{"compound": "LaCoAl₄", "space_group": "#51", "method": "r²SCAN", "thermal expansion coefficient along the a axis at 300 K [ppm/°C]": 9.9, "coefficient of linear thermal expansion (CLTE) parallel to b at 300 K [ppm/°C]": 11.1, "linear thermal expansion coefficient along the c axis at 300 K [ppm/°C]": 10.8}